Simulation summary

| Compound | Symmetry | System | Functional | Remark | Result |
|---|---|---|---|---|---|
| C6O3N6 | P63/m | - | r2SCAN+rVV10 | - | principal EFG component V_zz at the O site -15.4 ×10²¹ V/m²; electric field gradient asymmetry η at the oxygen nucleus 0.19; magnitude of the O quadrupole coupling constant 9.56 MHz; O NQR frequency ν_NQR (highest line) 2.85 MHz |
| Co(H3PO4)2(H2PO4)2 | P-1 | - | HSE06 hybrid DFT | - | maximum absolute local magnetic moment on Co (atomic-sphere integration) 2.66 Bohr magnetons |
| Cr4CuSe8V | F-43m, no. 216 | - | r2SCAN meta-GGA | - | formation energy from the elements -0.80 eV per atom |
| AgCoTi2 | P4/mmm, no. 123 | - | r2SCAN+SOC | - | net spin magnetization 0.39 T |
| ferroelectric orthorhombic HfO2 | - | nearest-neighbor Mg_{Hf}–H_{i} pair | r2SCAN meta-GGA | the host may rearrange around Mg_Hf–H_i(+1) | (1+/1-) thermodynamic transition level above the valence band edge 0.19 eV |
| Mg3O4V | P2/c, no. 13 | - | DFT (PBEsol) | - | isotropic aggregate V_S 5.108 km s⁻¹; θ_D from elastic constants 800.2 K |
| AgCuS4Tl2 | I-42m, no. 121 | (001) biaxial strain, ε = +2.4% | r2SCAN meta-GGA | - | mean atomic volume 24.2 Å³/atom |
| YBiIrSe5 | P-1 | - | r2SCAN+rVV10 | - | mean atomic volume 26.6 Å³/atom |
| O16Sr2Ti7 | R-3, no. 148 | - | r2SCAN meta-GGA | - | principal EFG component V_zz at the Sr site -5.27 ×10²¹ V/m²; electric field gradient asymmetry η at the strontium nucleus 0.00; magnitude of the Sr quadrupole coupling constant 38.9 MHz; Sr NQR frequency ν_NQR (highest line) 6.48 MHz |
| AmNTe | P4/nmm, no. 129 | - | rVV10 | doubtful | lattice parameter c 7.900 Å |
| Cl6CsLiPb2 | P1, no. 1 | - | HSE06 hybrid DFT | - | calculated minimum vertical gap between the valence and conduction bands 3.93 eV; calculated band gap including spin-orbit coupling 2.79 eV; calculated min. direct gap (incl. SOC) 2.85 eV |
| melt-quenched amorphous O0.625Al0.25Hf0.125 | - | H_{i}, averaged over sites | HSE06 hybrid DFT | this method missed its lab check; a learned potential made the glass; only 2 of 12 sites gave a value | vertical (Franck–Condon) 0 → -1 transition level above the VBM 5.14 eV; E_c − E_vert(0→-1) 0.57 eV |
| AlBa2GeP | P21/m, no. 11 | for T = 600 K | r2SCAN+rVV10 | - | intragranular κ_lat along the a axis (grain size 100 nm) 0.52 W m-1 K-1; κ_L along b in a single 100 nm grain 1.5 W m-1 K-1; intragranular κ_lat along the c axis (grain size 100 nm) 0.57 W m-1 K-1 |
| Y6SbAs3Se2 | C2 | - | PET-OMAD-S (machine-learned potential) | - | lowest optical-branch frequency at the BZ center (negative for an imaginary mode) 77.35 cm^-1 |
| Ag2FeY8 | C2/m, no. 12 | - | r2SCAN meta-GGA | - | shortest Y–Ag distance 2.88 Å; shortest Y–Fe distance 2.95 Å |
| AgNiP | F-43m, no. 216 | - | r2SCAN meta-GGA | - | mean atomic volume 15.0 Å³/atom |
| Cs2PbSb2Sr | Ibam, no. 72 | - | r2SCAN+rVV10 | - | energy above the convex hull 42 meV per atom; crystal binding energy relative to isolated atoms 2.74 eV per atom; density 4.98 g/cm³; energy of formation including the spin-orbit interaction -0.694 eV per atom |
| SiO2(110) [I-42d] on cubic ZnSe(100) | - | - | r2SCAN+rVV10 | - | shortest interatomic distance across the interface 1.92 Å |
| Ag2BaCa2In2 | R-3m, no. 166 | - | r2SCAN meta-GGA | - | mean atomic volume 31.2 Å³/atom |
| AgScP2O7 | P21/c | - | r2SCAN meta-GGA | - | phonon free energy F_ph(50 K) 88 meV per atom; phonon free energy F_ph(100 K) 85 meV per atom; phonon free energy F_ph(200 K) 75 meV per atom; phonon free energy F_ph(298 K) 59 meV per atom; phonon free energy F_ph(600 K) -24 meV per atom; phonon free energy F_ph(1000 K) -186 meV per atom |
| In3Mg2 | R-3m, no. 166 | - | HSE06 hybrid DFT | - | calculated E_g 0.00 eV |
| La6NiCu2Ge3 | P21/m | - | r2SCAN meta-GGA | - | bulk modulus B 54 GPa |
| CaLa2Te4 | P2/m, no. 10 | for T = 300 K | r2SCAN+rVV10 | - | a-axis phonon thermal conductivity κ_ph 1.9 W m-1 K-1; b-axis lattice thermal conductivity 3.0 W m-1 K-1; c-axis phonon thermal conductivity k_ph 2.4 W m-1 K-1 |
| Au2GaSc3 | P4/mmm, no. 123 | - | r2SCAN meta-GGA | - | mean net atomic charge of Sc from Bader analysis 1.58 e; mean net atomic charge of Au from Bader analysis -1.69 e; mean net atomic charge of Ga from Bader analysis -1.35 e |